Computed values

* Zr4Ni3CuPb4 [P-43m]: r²SCAN net magnetic moment 0.00 μB/formula unit
* iron nickel boride (FeNiB) [Fmmm, orthorhombic]: SCAN net magnetic moment 2.44 μB/formula unit
* Sc2Pt2GeTe [I-42d, tetragonal]: r²SCAN net magnetic moment 0.00 μB/formula unit
* hafnium germanide (Hf2Ge) [I4/mcm, tetragonal]: r²SCAN net magnetic moment 0.00 μB/formula unit
* Cr2MoCu12 [I4/m]: MVS (remark: another spin order may be lower) net magnetic moment 7.86 μB/formula unit
* hafnium cobalt boride (Hf2CoB2) [Cmmm, orthorhombic]: r²SCAN net magnetic moment 1.22 μB/formula unit
* RhCo [P-6m2]: rSCAN net magnetic moment 2.71 μB/formula unit
* intermetallic UAu2 [P6/mmm, hexagonal]: HISS (remark: not the ground state; doubtful: it relaxed to a cell whose proportions differ from the given one's by over 8%) net magnetic moment 2.31 μB/formula unit
* BaLaC4 [I41/amd]: r²SCAN net magnetic moment 0.00 μB/formula unit
* Sr3N2 (tristrontium dinitride) [R-3c, rhombohedral]: r²SCAN net magnetic moment 0.00 μB/formula unit
* calcium titanium oxide (CaTi3O7) [Pnma, orthorhombic]: r²SCAN+U net magnetic moment 0.00 μB/formula unit
* calcite calcium carbonate: r²SCAN net magnetic moment 0.00 μB/formula unit
* intermetallic Ba2Bi [I4/mmm, tetragonal]: r²SCAN+rVV10 net magnetic moment 0.00 μB/formula unit
* niobium vanadium oxide (Nb3VO8) [Cm, monoclinic]: r²SCAN+U net magnetic moment 3.01 μB/formula unit
* BaSeS [Cc, monoclinic]: r²SCAN+rVV10 net magnetic moment 0.00 μB/formula unit
* Ca4ZnO5 [R-3m]: HSEsol net magnetic moment 0.00 μB/formula unit
* TeS2 (tellurium disulfide) [Pbca, orthorhombic]: rev-vdW-DF2 net magnetic moment 0.00 μB/formula unit
* TlBrCl [Fmm2, orthorhombic]: HSEsol net magnetic moment 0.00 μB/formula unit
* rubidium chromium vanadium chloride (Rb2CrVCl6) [I4/m, tetragonal]: r²SCAN+U+rVV10 net magnetic moment 0.00 μB/formula unit
* copper indium gallium oxide (CuInGaO4) [P2/m, monoclinic]: HSE06 net magnetic moment 0.00 μB/formula unit
* vanadium zinc phosphide (V6ZnP) [Pm-3, cubic]: PBE net magnetic moment 0.00 μB/formula unit
* intermetallic Fe5Co2Ni [F222, orthorhombic]: PBEsol (remark: another spin order may be lower) net magnetic moment 16.20 μB/formula unit
* uranium cobalt germanide (UCo2Ge2) [I4/mmm, tetragonal]: r²SCAN net magnetic moment 0.29 μB/formula unit
* Zn2FeAl3O8 [R-3m]: r²SCAN+U net magnetic moment 0.00 μB/formula unit